Computed values

Crystal & Space group & Method & Cell volume V (13 atoms) [Å³] & Volume per atom [Å³] \\
\hline
Ba2Cu3O7Y & Pmmm, no. 47 & vdW-DF2 & 189.2 & 14.55 \\